First-principles data

Task: estimate the r²SCAN+rVV10 result for GeVSe3 [P21/m].
Answer: mean Bader basin volume (Ge) 15.3 Å³, mean Bader basin volume (V) 10.7 Å³ and mean Bader basin volume (Se) 27.5 Å³

Q: What does r²SCAN give for SnSc4SbN2 [P-6m2]?
A: The mean Bader basin volume (Sc) is 10.8 Å³, the mean Bader basin volume (Sn) is 31.2 Å³, the mean Bader basin volume (Sb) is 30.1 Å³ and the mean Bader basin volume (N) is 15.4 Å³.

Q: What does r²SCAN+rVV10 give for TlHoSe2 [R-3m]?
A: The mean Bader basin volume (Tl) is 30.2 Å³, the mean Bader basin volume (Ho) is 16.0 Å³ and the mean Bader basin volume (Se) is 33.1 Å³.

Task: estimate the r²SCAN result for Tb2Au5F21 (terbium gold fluoride) [P-1].
Answer: mean Bader basin volume (Tb) 12.7 Å³, mean Bader basin volume (Au) 18.5 Å³ and mean Bader basin volume (F) 13.9 Å³